Calculated properties

PBEsol run on Zn2TeSO8 (No. 115) finished: cell volume V (12 atoms) = 272.4 Å³
r²SCAN+U run on LiNiFeO3 (Imm2) finished: unit cell volume = 107.5 Å³, number of formula units Z = 2
PET-OMat-S (machine-learned potential) run on ordered Ti0.25Zr0.75Co (No. 47) finished: unit cell volume = 124.2 Å³, number of atoms in the cell = 8, volume per atom = 15.53 Å³
LDA run on antiperovskite Co3MgC finished: volume of the unit cell = 50.16 Å³, number of formula units Z = 1
r²SCAN run on Pd5Y4Ca (No. 123) finished: unit cell volume = 215.3 Å³, number of atoms in the cell = 10, volume per atom = 21.53 Å³
PBEsol run on Sb2OS2 (antimony oxysulfide) (No. 12) finished: conventional cell volume = 423.0 Å³, number of formula units Z = 4, volume per atom = 21.15 Å³
PET-MAD-S 1.6 (machine-learned potential) run on PbCdCs2F6 (No. 225) finished: cell volume = 800.5 Å³, number of formula units Z = 4, volume per atom = 20.01 Å³
PBEsol run on MoBO4 (No. 82) finished: unit-cell volume (Z = 2) = 172.4 Å³
r²SCAN run on MgCdO2 (No. 194) finished: unit cell volume = 126.0 Å³, number of formula units Z = 2
PBEsol run on BePbHgSe3 (Cm) finished: unit-cell volume = 316.7 Å³, number of formula units Z = 2
HSE06 run on MnCa2Ge2O7 (No. 113) finished: conventional cell volume = 341.5 Å³, number of formula units Z = 2
MACE-MPA-0 (machine-learned potential) run on ordered Sr2AlTa0.5Nb0.5O6 (No. 139) finished: cell volume (40 atoms) = 499.4 Å³
r²SCAN run on LaZn2PN4 (I-42m) finished: volume of the unit cell = 191.0 Å³, number of formula units Z = 2
r²SCAN run on La2ThIr3Cd3 (Amm2) finished: cell volume V = 411.5 Å³, number of atoms in the cell = 18, volume per atom = 22.86 Å³
r²SCAN run on Al2Ti (No. 65) finished: unit cell volume (12 atoms) = 188.5 Å³
PBE run on Al2NiRu (No. 123) finished: unit-cell volume = 51.75 Å³, number of atoms in the cell = 4, volume per atom = 12.94 Å³
PET-OMat-S+D3(BJ) (machine-learned potential) run on BiSbSeTe2 (No. 160) finished: unit cell volume (hexagonal axes) = 459.3 Å³, number of atoms in the cell = 15, volume per atom = 30.62 Å³
r²SCAN+rVV10 run on GaNaTe2 (No. 140) finished: cell volume V = 453.1 Å³, number of atoms in the cell = 16
PET-OMat-S (machine-learned potential) run on RhTa (No. 129) finished: conventional cell volume = 65.34 Å³, number of formula units Z = 2
WC run on In2AgCuS4 (No. 82) finished: volume of the unit cell (Z = 2) = 363.1 Å³
LDA run on AuIr2Mg6 (No. 164) finished: volume of the unit cell (Z = 1) = 146.8 Å³, volume per atom = 16.32 Å³
r²SCAN+rVV10 run on NiKAsO4 (No. 148) finished: volume of the unit cell (hexagonal axes, 42 atoms) = 606.9 Å³, volume per atom = 14.45 Å³
PBEsol run on 2H-copper(I) gallium oxide (No. 194) finished: volume of the unit cell = 88.47 Å³, number of atoms in the cell = 8
EAM (force field) run on Ni7Pt (No. 225) finished: conventional cell volume (Z = 4) = 355.0 Å³